DFT results

Compound, Symmetry, Method, Remark, Result
γ-Ge3N4, Fd-3m, MACE-MPA-0+D3(BJ) (machine-learned potential), -, volume of the unit cell 563.7 Å³; number of atoms in the cell 56; volume per atom 10.07 Å³
Ca2Pd4Sn3Ge, No. 115, r²SCAN, -, volume of the unit cell 215.2 Å³; number of formula units Z 1
HfAlN, No. 31, PET-OMAD-S (machine-learned potential), -, volume of the unit cell (Z = 2) 78.73 Å³
wurtzite-derived magnesium germanium nitride, -, GGA-PBEsol, -, volume of the unit cell (Z = 4) 188.6 Å³
NaMgAs, No. 216, PET-OMat-S (machine-learned potential), -, volume of the unit cell 282.5 Å³; number of formula units Z 4
H2P2ZrO6, No. 147, r2SCAN+D3(BJ), -, volume of the unit cell (11 atoms) 136.7 Å³
diaspore (AlO(OH)), Pnma, RPBE, -, volume of the unit cell 125.4 Å³; number of formula units Z 4
Al4As3Bi, No. 156, SevenNet-l3i5+D3(BJ) (machine-learned potential), -, volume of the unit cell (8 atoms) 198.8 Å³
FeCo2PtB2, No. 42, GGA-PBEsol, -, volume of the unit cell 227.6 Å³; number of atoms in the cell 24; volume per atom 9.483 Å³
Ag3Br2Cl3, No. 8, r2SCAN+rVV10, -, volume of the unit cell 825.3 Å³; number of atoms in the cell 32
ScTiO, No. 129, SevenNet-l3i5 (machine-learned potential), doubtful: it relaxed to a cell whose proportions differ from the given one's by over 8%, volume of the unit cell (6 atoms) 80.94 Å³; volume per atom 13.49 Å³
CaYCuAs2, P63mc, r²SCAN, -, volume of the unit cell (10 atoms) 218.7 Å³